Calculations on Tb₂Cu(SO₄)₂(TeO₃)₂ (P1̄) with r²SCAN+U yield a MFA critical temperature neglecting the 4f magnetic moments of 6.9 K and a Weiss temperature neglecting the 4f magnetic moments of -6.9 K.